Computed values

## Sc2CoSi2 (C2/m)
DFT-r2SCAN results
resistivity times mean free path along worst axis: 43.8 ×10⁻¹⁶ Ω m²
spin polarisation of current: 12 %

## ZrVAs (P21/m)
DFT-r2SCAN results
volume: 17 Å³/atom

## CuAu-I ordered In0.5Ga0.5As, defect pair of a tellurium dopant on an arsenic site and a tin dopant on an indium site (Te_{As}–Sn_{In}), an ordered alloy
DFT-HSE06 results
remark: shallow levels aren't counted
only stable charge: 2 e

## K2NiF4-type Sr2MnO4
DFT-HSE06 results
sizes of the largest moments within atomic spheres (Mn): 2.58 μB
lab value: ordered moment = 2.42 μB (K2NiF4 type, for Mn, along c, neutron diffraction)

## BaEu2PdO5 (P4/mbm)
DFT-r2SCAN results
energy above hull: 0.0 meV/atom
cohesive energy: 5.31 eV/atom
density: 7.97 g/cm³

## CuMgP2O7 (P-1)
r²SCAN+U results
quadrupole coupling size (Mg): 9.54 MHz
highest NQR line (Mg): 2.82 MHz

## InAsTe3 (P21/m)
r²SCAN + spin-orbit coupling results
remark: The undoped crystal's own electrons and holes change the coefficient by 10 μV/K or more up to 10²⁰ per cm³ at 300 K, up to 10²¹ at 600 K and up to 10²¹ at 900 K, and the second set's often at heavier doping and lower temperature too. Those values, of which some even have their sign reversed, hang on the overlap, and on giving electrons and holes the same relaxation time. r2SCAN can close a real gap. HSE06 gives these bands a gap of 0.09 eV
undoped Seebeck coefficient (third, 300 K): 129 μV/K
undoped Seebeck coefficient (third, 600 K): 84 μV/K
undoped Seebeck coefficient (third, 900 K): 10 μV/K

## Bi2SnO5 (Pnma)
DFT-r2SCAN results
electrons per atom (filled shells, Bi 6s): 1.8
band centre from the valence band top (filled shells, Bi 6s): -8.58 eV
electrons per atom (filled shells, Bi 6p): 1.3
band centre from the valence band top (filled shells, Bi 6p): -3.80 eV
electrons per atom (filled shells, Sn 5s): 0.6
band centre from the valence band top (filled shells, Sn 5s): -7.05 eV

## LaYAuZn (P4mm)
DFT-r2SCAN results
mean Bader basin volume (La): 24.5 Å³
mean Bader basin volume (Y): 16.4 Å³
mean Bader basin volume (Au): 31.0 Å³
mean Bader basin volume (Zn): 26.7 Å³

## Sc2NiPd (Fm-3m)
DFT-r2SCAN results
plasma frequency: 6.41 eV
rms Fermi velocity: 6.45 ×10⁵ m/s
resistivity times mean free path: 7.90 ×10⁻¹⁶ Ω m²

## HfZr2P (Cmcm)
DFT-r2SCAN results
states at Fermi level with spin-orbit coupling: 0.88 per eV per atom
cohesive energy with spin-orbit coupling: 6.02 eV/atom

## ScBe5 (P6/mmm)
DFT-r2SCAN results
bulk modulus: 111 GPa

## CuMn2Te6 (001) (Pbca), slab: large
DFT-r2SCAN results
adsorption energy of H by r2SCAN: 0.66 eV
adsorption energy of CO by r2SCAN: -0.24 eV
adsorption energy of H less that of CO by r2SCAN: 0.91 eV

## Ba3Te4O11 (P-1), at 300 K
DFT-r2SCAN results
cubic forces at classical thermal displacements percent of harmonic: 18
four phonon percent of heat carrying phonons scattering: 22
tunnelling percent of conductivity: 44

## NiPtAl2 (P4/mmm)
DFT-r2SCAN results
energy of formation: -0.8 eV/atom

## Ba7Pd(BO3)6 (R-3), holes
r²SCAN + spin-orbit coupling results
remark: The holes are so heavy that they may hop rather than move in bands, which the calculation assumes
Seebeck coefficient at 300 K (doping 1e+18 per cm³): 749 μV/K
Seebeck coefficient at 300 K (doping 1e+19 per cm³): 550 μV/K
Seebeck coefficient at 300 K (doping 1e+20 per cm³): 351 μV/K
Seebeck coefficient at 300 K (doping 1e+21 per cm³): 149 μV/K

## a-Si3N4, platinum dopant on a silicon site (Pt_{Si})
DFT-HSE06 results
remark: this method failed its lab check in oxides; a learned potential made the glass
standard deviation over sites of the transition level above valence band (0/-1): 0.53 eV
standard deviation over sites of the transition level above valence band (-1/-2): 0.46 eV
standard deviation over sites of the transition level above valence band (-2/-3): 0.45 eV

## Ba2GeSbTe5 (Cmc2_1)
r²SCAN+rVV10 results
nearest neighbours (Ge–Te): 2.63 Å
nearest neighbours (Sb–Te): 2.87 Å
nearest neighbours (Ba–Te): 3.47 Å

## MnCo3 (P-6m2)
DFT-r2SCAN results
width of hyperbolic range: 0.00 eV
mean interband ε2 from 800 to 2500 nm: 40

## ZnGa2Se4 (P-42m)
DFT-r2SCAN results
lowest optical phonon at the zone centre (negative if imaginary): 77.34 cm⁻¹

## RhTi3S6 (R-3)
DFT-r2SCAN results
electrons per atom (filled shells, Rh 4d): 7.9
band centre from the Fermi level (filled shells, Rh 4d): -3.12 eV
electrons per atom (filled shells, Ti 3d): 2.8
band centre from the Fermi level (filled shells, Ti 3d): -3.25 eV
electrons per atom (filled shells, S 3p): 4.5
band centre from the Fermi level (filled shells, S 3p): -4.14 eV

## Pd25Ge9 (P-3)
DFT-r2SCAN results
shear modulus: 37 GPa
Young's modulus: 103 GPa

## Mg2HgCdS4 (I-42m)
DFT-r2SCAN results
vibrational free energy (50 K): 37 meV/atom
vibrational free energy (100 K): 32 meV/atom
vibrational free energy (200 K): 13 meV/atom
vibrational free energy (298 K): -16 meV/atom
vibrational free energy (600 K): -146 meV/atom
vibrational free energy (1000 K): -377 meV/atom

## a-Sn0.47Ga0.25Zn0.23In0.05O1.62
r²SCAN+rVV10 results
remark: a learned potential made the glass
harmonic heat capacity (100 K): 0.178 J/(g K)
harmonic heat capacity (150 K): 0.263 J/(g K)
harmonic heat capacity (200 K): 0.329 J/(g K)
harmonic heat capacity (250 K): 0.378 J/(g K)
harmonic heat capacity (300 K): 0.414 J/(g K)
harmonic heat capacity (400 K): 0.461 J/(g K)